NbNi$_{3}$Al$_{4}$ (space group No. 6) by r2SCAN → cell volume V 106.6 Å³, number of atoms in the cell 8, volume per atom 13.32 Å³
GdPd4In (space group F-43m) by SevenNet-0 (machine-learned potential) → unit cell volume 444.7 Å³, number of atoms in the cell 24, volume per atom 18.53 Å³
SrPbTi$_{2}$O$_{6}$ (space group No. 225) by PBE → unit-cell volume (40 atoms) 495.1 Å³
LaZnGe (space group P-6m2) by optB88-vdW → unit-cell volume (3 atoms) 71.50 Å³
Sc$_{3}$HfH$_{8}$ (space group No. 221) by r2SCAN → cell volume (12 atoms) 106.4 Å³
SrCa$_{3}$Cu$_{4}$ (space group No. 156) by PBEsol → volume of the conventional unit cell 213.2 Å³, number of formula units Z 1, volume per atom 26.65 Å³
MgCo2Mn4O12 (space group C2) by r2SCAN+U+rVV10 → unit cell volume 391.0 Å³, number of formula units Z 2
Li$_{2}$H$_{6}$PtO$_{6}$ (space group No. 147) by r2SCAN+D3(BJ) → unit cell volume (Z = 1) 108.6 Å³, volume per atom 7.242 Å³